DFT results

r2SCAN meta-GGA predicts that BaTi₂O₅ (BT2) (space group C2) has an elastic stiffness C44 of 94.1 GPa, an elastic stiffness C55 of 76.5 GPa, an elastic stiffness C66 of 86.8 GPa, an elastic stiffness C15 of 13.2 GPa, an elastic stiffness C25 of -11.3 GPa and an elastic stiffness C35 of -1.2 GPa. r²SCAN+rVV10 predicts that AuBa₂F₂Te₂ (space group P4̄m2) has an elastic stiffness C11 of 89.1 GPa, an elastic stiffness C12 of 37.9 GPa, an elastic stiffness C13 of 42.4 GPa, an elastic stiffness C33 of 48.7 GPa, an elastic stiffness C44 of 28.7 GPa and an elastic stiffness C66 of 24.6 GPa. r²SCAN+rVV10 gives Se₃SmYb (space group Cmcm) an elastic stiffness C11 of 133 GPa, an elastic stiffness C12 of 40.3 GPa, an elastic stiffness C13 of 40.1 GPa, an elastic stiffness C22 of 87.9 GPa, an elastic stiffness C23 of 60.4 GPa and an elastic stiffness C33 of 103 GPa. r²SCAN+rVV10 gives Bi₂SbY₃ (space group P3̄m1) an elastic stiffness C11 of 110 GPa, an elastic stiffness C12 of 31.4 GPa, an elastic stiffness C13 of 45.0 GPa, an elastic stiffness C33 of 97.2 GPa, an elastic stiffness C44 of 53.0 GPa and an elastic stiffness C14 of 19.1 GPa. r2SCAN meta-GGA gives Au₃SiY₄ (space group Pmm2) an elastic stiffness C11 of 112 GPa, an elastic stiffness C12 of 87.2 GPa, an elastic stiffness C13 of 50.7 GPa, an elastic stiffness C22 of 124 GPa, an elastic stiffness C23 of 77.3 GPa and an elastic stiffness C33 of 141 GPa. r²SCAN+rVV10 predicts that C24H26N4O6S2 (space group P-1) has an elastic stiffness C45 of 4.5 GPa, an elastic stiffness C46 of -4.2 GPa and an elastic stiffness C56 of -4.0 GPa. r2SCAN meta-GGA gives AuF₆Sr₂ (space group Cmce) an elastic stiffness C11 of 119 GPa, an elastic stiffness C12 of 53.0 GPa, an elastic stiffness C13 of 53.1 GPa, an elastic stiffness C22 of 97.3 GPa, an elastic stiffness C23 of 51.1 GPa and an elastic stiffness C33 of 97.9 GPa. r²SCAN+rVV10 gives Ba₂GeO₂Te₂ (space group P2₁/m) an elastic stiffness C46 of 0.7 GPa. r²SCAN+rVV10 predicts that C₁₄H₂₆CdN₂O₁₂ (space group P1̄) has an elastic stiffness C11 of 21.8 GPa, an elastic stiffness C12 of 8.6 GPa, an elastic stiffness C13 of 12.8 GPa, an elastic stiffness C22 of 29.9 GPa, an elastic stiffness C23 of 24.4 GPa and an elastic stiffness C33 of 57.6 GPa. r2SCAN meta-GGA gives Ca₂Si₃Zn₂ (space group Cmcm) an elastic stiffness C11 of 96.1 GPa, an elastic stiffness C12 of 35.2 GPa, an elastic stiffness C13 of 51.9 GPa, an elastic stiffness C22 of 165 GPa, an elastic stiffness C23 of 31.8 GPa and an elastic stiffness C33 of 142 GPa. r2SCAN meta-GGA predicts that Ni₂PtRh₅ (space group I4/mmm) has an elastic stiffness C11 of 440 GPa, an elastic stiffness C12 of 127 GPa, an elastic stiffness C13 of 195 GPa, an elastic stiffness C33 of 374 GPa, an elastic stiffness C44 of 165 GPa and an elastic stiffness C66 of 94.5 GPa. r2SCAN meta-GGA gives InRu₅Ti₄ (space group P4/mmm) an elastic stiffness C11 of 414 GPa, an elastic stiffness C12 of 122 GPa, an elastic stiffness C13 of 129 GPa, an elastic stiffness C33 of 373 GPa, an elastic stiffness C44 of 90.0 GPa and an elastic stiffness C66 of 100 GPa. r2SCAN meta-GGA predicts that Ca2Rh4AlSi3 (space group P-4m2) has an elastic stiffness C11 of 199 GPa, an elastic stiffness C12 of 99.6 GPa, an elastic stiffness C13 of 116 GPa, an elastic stiffness C33 of 181 GPa, an elastic stiffness C44 of 50.7 GPa and an elastic stiffness C66 of 71.3 GPa. r²SCAN+rVV10 predicts that C₂H₃CuN₄ (space group P2₁/c) has an elastic stiffness C46 of -0.1 GPa. r2SCAN meta-GGA predicts that AgIn₄Ti₂ (space group I4/mmm) (remark: elastically unstable) has an elastic stiffness C11 of 72.4 GPa, an elastic stiffness C12 of 88.3 GPa, an elastic stiffness C13 of 61.1 GPa, an elastic stiffness C33 of 146 GPa, an elastic stiffness C44 of 52.8 GPa and an elastic stiffness C66 of 63.8 GPa. r2SCAN meta-GGA predicts that La2RhIr3Ga4 (space group P-4m2) has an elastic stiffness C11 of 198 GPa, an elastic stiffness C12 of 102 GPa, an elastic stiffness C13 of 117 GPa, an elastic stiffness C33 of 200 GPa, an elastic stiffness C44 of 35.4 GPa and an elastic stiffness C66 of 35.8 GPa.